At the r²SCAN level, Sr2YPt4Sn3 intermetallic (P-4m2, #115) shows a bare plasma frequency ωpl of 3.43 eV, a square root of the mean-square Fermi velocity of 5.15 ×10⁵ m/s, a ρ0 × λ of 22.3 ×10⁻¹⁶ Ω m², a lowest Drude plasma frequency of 2.33 eV, a maximum plasma energy ħω_p of 3.87 eV and a resistivity scaling figure of merit ρλ for the best axis of 17.4 ×10⁻¹⁶ Ω m².

At the r²SCAN level, the palladium selenide Pd5Se4 (C2/m, #12) shows a formation energy from the elements of -0.23 eV/atom.